First-principles data

Bi$_{2}$ClInSe$_{4}$ (space group C2/m, no. 12) by r2SCAN+rVV10 → bulk modulus B 37 GPa
CsRbS$_{3}$Ti (space group C2/m, no. 12) by r2SCAN+rVV10 → m$_{h}$* (5° from a) 3.4 m0, b-axis hole effective mass 21 m0, effective mass of holes at 5° to the ab-plane normal 25 m0
BCa$_{2}$N (space group C2/m, no. 12) by r2SCAN+rVV10 → absolute value of the nuclear quadrupole coupling constant of nitrogen 0.964 MHz, highest-frequency N NQR line 0.809 MHz
NbAu (space group P4/nmm) by r2SCAN meta-GGA (remark: the magnetic order is undecided) → net magnetic moment μ 0.00 μB per atom
BaAg2GeTeS3 (space group P1) by r2SCAN+rVV10 and r2SCAN (remark: signs depend on the cell's orientation) → piezoelectric stress coefficient e$_{31}$ 0.30 C/m2, piezoelectric stress coefficient e$_{32}$ 0.04 C/m2, piezoelectric stress coefficient e$_{33}$ 0.57 C/m2, piezoelectric stress coefficient e$_{34}$ 0.05 C/m2, piezoelectric stress coefficient e$_{35}$ -0.05 C/m2, piezoelectric stress coefficient e$_{36}$ 0.33 C/m2
PSbSc$_{4}$Se$_{2}$ (space group P2/m, no. 10) by r2SCAN meta-GGA → reflectivity (450 nm) 32 %, reflectivity (550 nm) 33 %, reflectivity (633 nm) 32 %, reflectivity (650 nm) 32 %
C$_{9}$H$_{7}$NO$_{4}$ (space group P2$_{1}$, no. 4) by r2SCAN+rVV10 → formation energy from the elements -0.23 eV/atom
Al$_{3}$Cu$_{2}$FeHf$_{2}$Zr (space group Amm2, no. 38) by r2SCAN meta-GGA → main component V$_{zz}$ of the EFG tensor at Hf -13.7 ×10²¹ V/m², η$_{Q}$(Hf) 0.27, absolute value of the nuclear quadrupole coupling constant of hafnium 1113 MHz, highest-frequency Hf NQR line 237 MHz, main component V$_{zz}$ of the EFG tensor at Zr -5.01 ×10²¹ V/m², η$_{Q}$(Zr) 0.05